DFT results

formula & symmetry & theory & result \\
\hline
tetragonal HfGeO4 & I41/amd, #141 & MACE-MPA-0 (machine-learned potential) & unit cell volume 284.6 Å³; number of atoms in the cell 24 \\
hexagonal intermetallic YNi2In & P63/mmc, #194 & r²SCAN+rVV10 & cell volume 139.0 Å³; number of atoms in the cell 8 \\